Computed values

mBEEF predicts that Mg3Rh2PtIn3 (P-62m) has a V/N of 17.4 Å³ per atom. r²SCAN gives TiPd5Au2 (I4/mmm) an average Bader charge of Ti of 1.61 e, an average Bader charge of Pd of -0.27 e and an average Bader charge of Au of -0.13 e. r²SCAN gives ScHf2P (Cmcm) a d ln μ/d ln V of the magnetic moment μ of 1.58 and an inverse volume compressibility of 117 GPa. r²SCAN predicts that Zr3Pd4Bi4 (I-42m) has a Zr-projected ⟨ωph⟩ of 160 cm^-1, a Pd-projected ⟨ωph⟩ of 140 cm^-1 and a Bi-projected ⟨ωph⟩ of 97 cm^-1. r²SCAN gives AgHg2GaS4 (I-42m) a NN Ga–S separation of 2.29 Å, a NN Ag–S separation of 2.56 Å and a NN Hg–S separation of 2.56 Å. r²SCAN predicts that Zn2SnO4 (P4122) (remark: signs depend on the cell's orientation) has a r41 of 0.05 pm/V. HSE predicts that CeIn2WO8 (Cmmm) has a computed Eg (direct) of 3.88 eV, a computed band-gap energy (incl. SOC) of 3.64 eV and a computed direct band gap with SOC of 3.83 eV. r2SCAN+rVV10 gives a film of Bi(0001) on Ti-terminated Ti2SnC(0001) (211 MAX structure) an interfacial work of separation of 1.83 J/m^2, a Young contact angle θY of 0 degrees and a separation between the metal and substrate slabs of 2.43 Å. r²SCAN gives Ti2Fe2RhIrGa2 (P-4m2) a N(EF) with SOC of 0.02 per eV per atom. HSE predicts that the (121) perovskite YCrO3 surface (O-terminated, with 3 O beneath, from the bulk band edges) has a surface electron affinity of 2.27 eV. DFT-LDA predicts that substitutional Zn in diamond-cubic Ge (1 in every 54 substituted) (remark: doubtful: it includes the strain energy of another functional's geometry) has a substitutional energy of 0.97 eV. r²SCAN gives ZrMnCoSi2 (I-4m2) a 400–700 nm absorption cross section per volume of a sphere in water in the small-particle limit of 15 μm²/μm³ and a 700–1350 nm absorption cross section per volume of a sphere in water in the small-particle limit of 4.9 μm²/μm³.